Simulation summary

TbBi2O4Br (P4/mmm), Tb vacancy, in the growth that favours it most by r²SCAN with HSE06 band edges (remark: further charges may be stable) → formation energy with Fermi level in mid gap 4.90 eV
Ba2Y(CO3)2F3 (Pbcn), F on the O site, site 8d at 0.09 0.48 0.89, in the growth that favours it most by r²SCAN with HSE06 band edges (remark: further charges may be stable) → formation energy with Fermi level in mid gap 2.30 eV
CuPdSbS3 (P2_12_12_1), N atom occupying a S lattice site, site 4a at 0.22 0.13 0.91, in the growth that favours it most by r²SCAN with HSE06 band edges → formation energy with Fermi level in mid gap 2.83 eV
ordered Mg0.5Cd0.5Te (Pmc2_1), Te self-interstitial, in the growth that favours it most by r²SCAN+rVV10 with HSE06 band edges (remark: further charges may be stable) → formation energy with Fermi level in mid gap 1.55 eV
Sr2Al2O5 (Ima2), Mg atom occupying an Al lattice site, site 4a at 0 0 0.5, in the growth that favours it most by r²SCAN with HSE06 band edges (remark: further charges may be stable; Its formation energy is below zero at every Fermi level, so either the crystal takes up this defect in bulk, or a competing phase that would limit it isn't listed) → formation energy with Fermi level in mid gap -1.26 eV
KSrCoH6 (F-43m), H vacancy, in equilibrium with the phases into which the crystal would decompose by r²SCAN with HSE06 band edges → formation energy with Fermi level in mid gap 0.71 eV
tellurite (tellurium dioxide), Nd atom occupying a Te lattice site, in the growth that favours it most by r²SCAN+rVV10 with HSE06 band edges (remark: further charges may be stable) → formation energy with Fermi level in mid gap 1.41 eV
AgAuO2 (P2_1/c), O self-interstitial, in equilibrium with the phases into which the crystal would decompose by r²SCAN with HSE06 band edges (remark: further charges may be stable) → formation energy with Fermi level in mid gap 1.79 eV
La4N2Se3 (C2/c), Se self-interstitial, in the growth that favours it most by r²SCAN+rVV10 with HSE06 band edges → formation energy with Fermi level in mid gap 3.33 eV
lanthanum metaborate (C2/c), Cl atom occupying an O lattice site, site 8f at 0.2 0.42 0.5, in the growth that favours it most by r²SCAN with HSE06 band edges → formation energy with Fermi level in mid gap 2.08 eV
beta-SnSe (Cmcm), Se vacancy, in the growth that favours it most by r²SCAN+rVV10 with HSE06 band edges (remark: further charges may be stable; By its imaginary polar vibration the perfect crystal would distort at 0 K, and these numbers are for the undistorted form) → formation energy with Fermi level in mid gap 1.26 eV
monoclinic gallium(II) telluride, Br atom occupying a Te lattice site, site 4i at 0.04 0 0.33, in the growth that favours it most by r²SCAN+rVV10 with HSE06 band edges → formation energy with Fermi level in mid gap 1.00 eV
ordered In0.25Ga0.75N (Cm), In on the Ga site, site 2a at 0.75 0 0.09, in equilibrium with the phases into which the crystal would decompose by r²SCAN with HSE06 band edges → formation energy with Fermi level in mid gap 0.05 eV
Bi3InO6 (R-3), O vacancy, site 18f at 0.06 0.2 0.39, in the growth that favours it most by r²SCAN with HSE06 band edges (remark: further charges may be stable) → formation energy with Fermi level in mid gap 0.78 eV
KZn4P3 (R-3m), Ni atom occupying a Zn lattice site, site 6c at 0 0 0.2, in the growth that favours it most by r²SCAN with HSE06 band edges → formation energy with Fermi level in mid gap 0.71 eV
AgIn(SO4)2 (C2/m), In vacancy, in the growth that favours it most by r²SCAN with HSE06 band edges (remark: further charges may be stable) → formation energy with Fermi level in mid gap 0.90 eV
ordered AlSb0.25As0.75 (P-43m), As on the Al site, in the growth that favours it most by r²SCAN+rVV10 with HSE06 band edges → formation energy with Fermi level in mid gap 2.45 eV
Cd2TeSe (P-4m2), N on Te's site, in the growth that favours it most by r²SCAN+rVV10 with HSE06 band edges → formation energy with Fermi level in mid gap 2.85 eV
BaAl2(P2O7)2 (P-1), O self-interstitial, in the growth that favours it most by r²SCAN with HSE06 band edges → formation energy with Fermi level in mid gap 1.71 eV
barium zinc fluoride (Cmc2_1), Y atom occupying a Ba lattice site, in the growth that favours it most by r²SCAN with HSE06 band edges → formation energy with Fermi level in mid gap 0.05 eV
Ag3Sn2Si3P6 (I-43m), N on P's site, in the growth that favours it most by r²SCAN with HSE06 band edges → formation energy with Fermi level in mid gap 1.88 eV
Ba3Sr4O7 (Immm), Sr on the Ba site, site 2a at 0 0 0, in the growth that favours it most by r²SCAN with HSE06 band edges (remark: Its formation energy is below zero at every Fermi level, so either the crystal takes up this defect in bulk, or a competing phase that would limit it isn't listed) → formation energy with Fermi level in mid gap -0.35 eV
AgMgGaSe3 (Cm), Al atom occupying a Mg lattice site, in the growth that favours it most by r²SCAN+rVV10 with HSE06 band edges → formation energy with Fermi level in mid gap 0.22 eV
Hf3GeO8 (P-43m), F on O's site, site 4e at 0.7 0.7 0.7, in the growth that favours it most by r²SCAN with HSE06 band edges → formation energy with Fermi level in mid gap 0.04 eV
SrLaMgTaO6 (Pc), F atom occupying an O lattice site, site 2a at 0.0 0.48 0.79, in the growth that favours it most by r²SCAN with HSE06 band edges (remark: further charges may be stable) → formation energy with Fermi level in mid gap -0.67 eV
ordered GaAs0.875P0.125 (F-43m), O atom occupying a P lattice site, in the growth that favours it most by r²SCAN with HSE06 band edges → formation energy with Fermi level in mid gap 2.56 eV
ordered Ge0.25Si0.75 (P-4m2), N atom occupying a Ge lattice site, in the growth that favours it most by r²SCAN with HSE06 band edges → formation energy with Fermi level in mid gap 3.58 eV
Cd3O2S (Cc), Cd vacancy, site 4a at 0.06 0.23 0.51, in the growth that favours it most by r²SCAN with HSE06 band edges (remark: further charges may be stable) → formation energy with Fermi level in mid gap 0.51 eV
Mg2TaN3 (C2/m), Cr on Mg's site, site 2d at 0 0.5 0.5, in the growth that favours it most by r²SCAN with HSE06 band edges (remark: further charges may be stable) → formation energy with Fermi level in mid gap -0.80 eV
HfZr3O8 (I-42m), Zr vacancy, site 2b at 0 0 0.5, in the growth that favours it most by r²SCAN with HSE06 band edges → formation energy with Fermi level in mid gap 1.64 eV
calcium indium sulfide (Cccm), Sn atom occupying an In lattice site, in the growth that favours it most by r²SCAN with HSE06 band edges → formation energy with Fermi level in mid gap 0.20 eV
rhombohedral perovskite BiAlO3, Cl atom occupying an O lattice site, in the growth that favours it most by r²SCAN with HSE06 band edges (remark: further charges may be stable) → formation energy with Fermi level in mid gap 3.29 eV